[DFT (LDA)] cubic perovskite RbPbI3: cell volume V (Z = 1) = 229.6 Å³
[PET-OMat-S+D3(BJ) (machine-learned potential)] In3Ga2AlAs6 [P3m1]: unit cell volume (Z = 1) = 308.3 Å³
[r2SCAN+rVV10] Cs4Bi2O5 [No. 2]: cell volume = 560.1 Å³, number of formula units Z = 2
[PET-MAD-S 1.6 (machine-learned potential)] Cd5HgS3Te3 [No. 8]: volume of the unit cell (24 atoms) = 722.3 Å³
[DFT-PBE] LaThTc4 [No. 164]: unit cell volume (Z = 2) = 234.7 Å³
[r2SCAN+D4] GaSe3S3Cl3 [No. 12]: unit-cell volume (40 atoms) = 1194 Å³, volume per atom = 29.84 Å³
[DFT-PBEsol] L12 UPb3 (remark: not the ground state): cell volume V = 106.4 Å³, number of formula units Z = 1
[revPBE] Ni2Ga3 [P-3m1]: volume of the unit cell (5 atoms) = 73.06 Å³
[DFT (r2SCAN)] Gd6PtAg2 [No. 189]: unit cell volume = 247.8 Å³, number of formula units Z = 1, volume per atom = 27.53 Å³
[DFT (r2SCAN)] Na5CuO2S [No. 123]: volume of the conventional unit cell = 165.3 Å³, number of formula units Z = 1, volume per atom = 18.37 Å³
[DFT-PBEsol] RaPbSO6 [No. 149]: cell volume V (9 atoms) = 135.9 Å³
[r2SCAN+rVV10] Sc3HfBi4 [Cmmm]: unit cell volume = 423.0 Å³, number of atoms in the cell = 16
[DFT (r2SCAN)] Zn2Ga2O5 [No. 74]: unit cell volume (Z = 16) = 1472 Å³
[SevenNet-l3i5 (machine-learned potential)] AgZn2AlSe4 [No. 121]: unit cell volume (Z = 2) = 391.4 Å³, volume per atom = 24.47 Å³
[DFT-PBE] PbSiGe2 [No. 31]: volume of the unit cell = 216.1 Å³, number of atoms in the cell = 8
[DFT (r2SCAN)] Mg9In14GeS32 [No. 35]: unit-cell volume (112 atoms) = 2493 Å³